DFT results

cubic SrZn₄Sn in F-43m by PET-OMAD-S (machine-learned potential) → unit cell volume 479.5 Å³, number of atoms in the cell 24, volume per atom 19.98 Å³
Co6Fe3AlIn2 in Immm by DFT-PBEsol → unit cell volume (Z = 2) 293.0 Å³
orthorhombic InAl₂N₃ in Cmc2₁ by DFT-r2SCAN → unit cell volume (Z = 4) 286.3 Å³
tetragonal MnTaMoIr in P4₂/mmc by DFT-PBEsol → unit cell volume (8 atoms) 118.6 Å³
orthorhombic LiCu₂BP₂O₈(OH)₂ in P2₁2₁2₁ by r2SCAN+U → unit cell volume (Z = 4) 735.8 Å³, volume per atom 10.22 Å³
orthorhombic LuAlGeO₅ in Pbam by DFT-r2SCAN → unit cell volume 329.6 Å³, number of formula units Z 4
rhombohedral RbGeI3 in R3m by PET-OMat-S (machine-learned potential) → unit cell volume (hexagonal axes, Z = 3) 696.1 Å³
orthorhombic BaCaDy₂Se₄S in Cmc2₁ by DFT-PBE → unit cell volume 1018 Å³, number of formula units Z 4
monoclinic Al₅P₂As₃ in Cm by GFN1-xTB (tight binding) → unit cell volume 429.9 Å³, number of formula units Z 2, volume per atom 21.50 Å³
orthorhombic Cd₂Sc₂O₅ in Cmcm by DFT-r2SCAN → unit cell volume 437.8 Å³, number of formula units Z 4
B13C3N12 in P-6 by DFT-r2SCAN → unit cell volume (Z = 2) 532.0 Å³
tetragonal Ti₂VGe in P4/mmm by DFT-r2SCAN → unit cell volume (Z = 1) 62.00 Å³